First-principles data

rhombohedral MgCd2WO6 [R3, rhombohedral]
functional: r²SCAN
lowest optical phonon frequency at Γ (imaginary shown as negative): 44.24 cm⁻¹
average ε∞: 4.904
n_avg (long-wavelength limit, mean over directions): 2.215
signed birefringence (nε − nω): -0.038

orthorhombic SrPdZn [Pnma, orthorhombic]
functional: r²SCAN
main component Vzz of the EFG tensor at Sr: 1.45 ×10²¹ V/m²
electric field gradient asymmetry η at the strontium nucleus: 0.26
magnitude of CQ(Sr): 10.7 MHz
maximum strontium nuclear quadrupole resonance (NQR) frequency: 1.78 MHz
main component Vzz of the EFG tensor at Pd: 5.14 ×10²¹ V/m²
electric field gradient asymmetry η at the palladium nucleus: 0.72

tetragonal NiPtCu [P4/nmm, tetragonal]
functional: r²SCAN+SOC
anisotropy constant K: -2.37 MJ/m³
anisotropy energy E_ani: -0.56 meV per magnetic atom
net spin magnetization: 0.29 T

cubic Cu2Ag [Fd-3m, cubic]
functional: PET-OMat-S (machine-learned potential)
lowest optical phonon frequency at Γ (imaginary shown as negative): 64.49 cm⁻¹